First-principles data

Q: What does r²SCAN give for In8Pd3Ba3 [Immm]?
A: The colour CIELAB (L*) is 79, the colour CIELAB (a*) is 0.00, the colour CIELAB (b*) is -1 and the colour CIELAB (C*) is 1.

Q: What does r²SCAN give for ZnZr7 [P4/mmm]?
A: The mean Bader charge (Zr) is 0.19 e and the mean Bader charge (Zn) is -1.30 e.

Q: What does r²SCAN give for TaAu3S4 [P-43m]?
A: The lowest optical phonon at the zone centre (negative if imaginary) is 13.21 cm⁻¹.

Task: estimate the r²SCAN result for Co3Ir5 [Cmmm].
Answer: plasma frequency 3.26 eV, rms Fermi velocity 2.42 ×10⁵ m/s, resistivity times mean free path 13.0 ×10⁻¹⁶ Ω m², lowest plasma frequency 2.79 eV, highest plasma frequency 3.51 eV and resistivity times mean free path along best axis 11.7 ×10⁻¹⁶ Ω m²

Q: What does r²SCAN give for the (110) surface plane of Mn12Tm [I-4m2] (top layer 2 Mn, then 2 Mn and 2 Mn and, on the other side, top layer TmMn2, then 2 Mn)?
A: The mean surface energy is 1.74 J/m² and the mean tensile surface stress averaged over directions is 0.8 N/m.

Q: What does r²SCAN with spin–orbit coupling give for electrons in GeO [Pbcm]?
A: The highest power factor over relaxation time (300 K) is 13 ×10¹⁰ W/(m K² s), the highest power factor over relaxation time (600 K) is 38 ×10¹⁰ W/(m K² s) and the highest power factor over relaxation time (900 K) is 70 ×10¹⁰ W/(m K² s).

Task: estimate the r²SCAN result for BaSi2O4(OH)2·2H2O [P21/c].
Answer: formation energy -2.1 eV/atom

Task: estimate the HSE06 result for CoPtCu6 [P-6m2].
Answer: lowest optical phonon at the zone centre (negative if imaginary) -277.4 cm⁻¹